Calculated properties

## PtVSbS6 (space group P-1)
r2SCAN+rVV10 results
computed smallest direct gap: 0.61 eV

## Cs2I3O8(IO3) (space group P6_3)
HSE results
computed smallest direct gap: 4.25 eV
bandgap calculated with spin–orbit coupling (SOC): 4.14 eV
computed smallest same-k valence-to-conduction gap with SOC: 4.18 eV

## Ruddlesden-Popper Ba2SnO4 (space group I4/mmm)
HSE results
computed smallest direct gap: 4.82 eV

## SrGeF6 (space group R-3)
r²SCAN results
computed smallest direct gap: 7.35 eV